## amorphous 79SnO2–21SiO2 (mol%)
r2SCAN+rVV10 results
remark: a learned potential made the glass; this method failed its lab check; its conductivities tend to be low
Allen-Feldman thermal conductivity at 300 K: 0.676 W/(m K)
thermal diffusivity at 300 K: 0.291 mm²/s

## amorphous Ta27Te73 oxide
r2SCAN+rVV10 results
remark: a learned potential made the glass; this method failed its lab check; its conductivities tend to be low
Allen-Feldman thermal conductivity at 300 K: 0.549 W/(m K)
thermal diffusivity at 300 K: 0.263 mm²/s